DFT results

GAM predicts that Cu_Ca in cubic Ca2Nb2O7 [Fd-3m, no. 227] (on 1 of 8 sublattice sites) (remark: doubtful: it includes the strain energy of another functional's geometry) has a substitution energy E_sub of 5.75 eV.
DFT (PBEsol) gives Mg substituting for Cu in CuInTe2 [Pmn21] (1 in 8) (remark: doubtful) a substitution energy E_sub of -0.83 eV.
r²SCAN+D3(BJ)-ATM predicts that S substituting for Se (5-fold site) in SrLuCuSe3 [Cmcm] (1 in 18) has a substitution energy E_sub of -0.38 eV.
DFT-LDA gives Bi substituting for Hg (site 1 of 2) in AgHg2BSe4 [I-4] (1 in 8) (remark: doubtful: it includes the strain energy of another functional's geometry) a substitution energy E_sub of 1.22 eV.
r²SCAN+SOC gives B_Al in orthorhombic ordered In0.375Ga0.375Al0.25P [P222, no. 16] (on 1 of 4 sublattice sites) a substitution energy E_sub of 2.04 eV.
vdW-DF2 gives Ir_Ti in hexagonal Ti3Se4 [P63/m, no. 176] (on 1 of 12 sublattice sites) (remark: doubtful: it includes the strain energy of another functional's geometry) a substitution energy E_sub of 2.96 eV.
DFT (r2SCAN) gives Ti substituting for Ta in Ta2Co [I4/mcm] (1 in 16) a substitution energy E_sub of 0.06 eV.
DFT (PBEsol) predicts that Cr substituting for Mg in bridgmanite (MgSiO3) [Pnma] (1 in 8) has a substitution energy E_sub of 4.30 eV.
r²SCAN+rVV10 predicts that Mn_Cd (site 5 of 5) in monoclinic ordered CdSe0.375Te0.625 [Cm, no. 8] (on 1 of 16 sublattice sites) (remark: doubtful: it includes the strain energy of another functional's geometry) has a substitution energy E_sub of -0.17 eV.
vdW-DF gives Sb_Sn in cubic Mg3Au4Sn [Im-3m, no. 229] (on 1 of 4 sublattice sites) (remark: doubtful: it includes the strain energy of another functional's geometry) a substitution energy E_sub of 0.36 eV.
hybrid DFT (HSE06) gives Y_Hf in tetragonal Hf4CuSi [P4/mcc, no. 124] (on 1 of 16 sublattice sites) a substitution energy E_sub of 0.55 eV.
hybrid DFT (HSE06) gives Cu substituting for Ni in Mg2NiO4 [Imma] (1 in 4) (remark: doubtful: it includes the strain energy of another functional's geometry) a substitution energy E_sub of 2.52 eV.
hybrid DFT (HSE06) gives Zn_As (9-fold site) in hexagonal CaRh6As4 [P-6m2, no. 187] (on 1 of 12 sublattice sites) a substitution energy E_sub of 1.05 eV.
PET-OMAD-S (machine-learned potential) predicts that Pd_Hf in NaCl-type HfC (on 1 of 16 sublattice sites) has a substitution energy E_sub of 5.25 eV.
hybrid DFT (HSE06) predicts that Pd_Mn in orthorhombic MnAl6 (on 1 of 6 sublattice sites) has a substitution energy E_sub of -2.48 eV.
HSE06+D3(BJ) predicts that I_Te (site 2 of 2) in mitrofanovite Pt3Te4 (on 1 of 16 sublattice sites) (remark: doubtful: it includes the strain energy of another functional's geometry) has a substitution energy E_sub of 0.48 eV.
MS-B86bl gives S_P in monoclinic ordered InP0.25As0.75 [Pm, no. 6] (on 1 of 4 sublattice sites) (remark: doubtful: it includes the strain energy of another functional's geometry) a substitution energy E_sub of -0.07 eV.
r²SCAN+SOC gives Mg_Ti in B11 TiAg [P4/nmm, no. 129] (on 1 of 16 sublattice sites) (remark: doubtful: it includes the strain energy of another functional's geometry) a substitution energy E_sub of 0.74 eV.
MACE-MPA-0 (machine-learned potential) predicts that Hf_Zr (next to 4 Au, 4 In and 4 Zr) in tetragonal Zr3Au2In [P4/mmm, no. 123] (on 1 of 12 sublattice sites) has a substitution energy E_sub of 0.19 eV.
DFT (r2SCAN) predicts that Fe_Co (next to 8 Co and 4 Nb) in tetragonal TaNbCo5Ni [P4/mmm, no. 123] (on 1 of 20 sublattice sites) (remark: doubtful: the cells may be in different spin or electronic states, so their differences needn't come from the stated change) has a substitution energy E_sub of -0.79 eV.
PET-MAD-S 1.6+D3(BJ) (machine-learned potential) gives Cl substituting for S (site 1 of 5) in Zr2Sn3S5Se5 [P1] (1 in 10) a substitution energy E_sub of -1.04 eV.
hybrid DFT (HSE06) predicts that Au_Nb (site 1 of 2) in triclinic BiNbO4 (on 1 of 4 sublattice sites) has a substitution energy E_sub of 11.98 eV.
rVV10 gives Li substituting for Ge (site 1 of 2) in Ge [P43212] (1 in 48) (remark: doubtful: it includes the strain energy of another functional's geometry) a substitution energy E_sub of 0.81 eV.
r²SCAN+SOC predicts that Ba_Ta (site 2 of 2) in 6R-TaSe2 [R3m, no. 160] (on 1 of 8 sublattice sites) (remark: doubtful: it includes the strain energy of another functional's geometry) has a substitution energy E_sub of 2.33 eV.